{"formula": "BaCoPtGa2", "sg": "P21/c", "xc": "PBE", "unit cell volume [Å³]": 436.2, "number of atoms in the cell": 20}
{"formula": "L12 AuAg3", "xc": "EAM (force field)", "conventional cell volume [Å³]": 67.25, "number of atoms in the cell": 4}
{"formula": "Ba2CuPdO4", "sg": "Imma", "xc": "r2SCAN", "cell volume V [Å³]": 615.4, "number of atoms in the cell": 32}
{"formula": "double perovskite Sr2CdWO6", "sg": "P21/c", "xc": "r2SCAN", "conventional cell volume (Z = 2) [Å³]": 273.2, "volume per atom [Å³]": 13.66}
{"formula": "MoNi3", "sg": "P63/mmc", "xc": "PBEsol", "volume of the conventional unit cell (8 atoms) [Å³]": 91.76}
{"formula": "Sr2OS", "sg": "R-3m", "xc": "MACE-MPA-0 (machine-learned potential)", "unit cell volume (hexagonal axes) [Å³]": 266.3, "number of formula units Z": 3}
{"formula": "Zn2Ti3O8", "sg": "Pmn21", "xc": "r2SCAN", "unit cell volume (Z = 2) [Å³]": 278.7}
{"formula": "SrCa2Ni9", "sg": "R-3m", "xc": "r2SCAN", "conventional cell volume (hexagonal axes) [Å³]": 523.8, "number of atoms in the cell": 36}
{"formula": "MgGeTeO6", "sg": "P-31c", "xc": "r2SCAN", "cell volume V (18 atoms) [Å³]": 194.6}
{"formula": "TlAuO3", "sg": "Pnma", "xc": "r2SCAN", "unit cell volume (20 atoms) [Å³]": 293.2}
{"formula": "Fe2Co2Si", "sg": "R-3m", "xc": "r2SCAN", "volume of the unit cell (hexagonal axes) [Å³]": 165.6, "number of formula units Z": 3}
{"formula": "Ba3CaMn3O9", "sg": "P-6m2", "xc": "PBE+U", "cell volume [Å³]": 230.6, "number of atoms in the cell": 16}
{"formula": "NiPt2Cu4", "sg": "R3m", "xc": "SevenNet-0 (machine-learned potential)", "unit cell volume (hexagonal axes) [Å³]": 274.3, "number of atoms in the cell": 21, "volume per atom [Å³]": 13.06}
{"formula": "CsGaGe2Te6", "sg": "P1", "xc": "HSEsol", "unit cell volume (10 atoms) [Å³]": 349.5}
{"formula": "Ag2Au4In3Ga3O12", "sg": "C2/m", "xc": "HSE06", "volume of the unit cell (48 atoms) [Å³]": 642.7}
{"formula": "InIrSe3", "sg": "C2/m", "xc": "r2SCAN+rVV10", "unit-cell volume (Z = 4) [Å³]": 476.4, "volume per atom [Å³]": 23.82}